Calculated properties

- CrRbCl₃ in #15, at a temperature of 300 K: r2SCAN+U+rVV10 ω at 50% κph accumulation 29 cm⁻¹, ω at 90% κph accumulation 97 cm⁻¹
- orthorhombic LaFeO3 in Pnma, at 300 K: r2SCAN+U ω at 50% κph accumulation 55 cm⁻¹, ω at 90% κph accumulation 249 cm⁻¹